{"compound": "TaBiO4", "space_group": "#30", "system": "mobile holes (h⁺)", "method": "r2SCAN with spin–orbit coupling", "absolute Seebeck coefficient S(T = 600 K) at doping level N = 1e+18 cm⁻³ [uV/K]": 771, "absolute Seebeck coefficient S(T = 600 K) at doping level N = 1e+19 cm⁻³ [uV/K]": 573, "absolute Seebeck coefficient S(T = 600 K) at doping level N = 1e+20 cm⁻³ [uV/K]": 376, "absolute Seebeck coefficient S(T = 600 K) at doping level N = 1e+21 cm⁻³ [uV/K]": 190}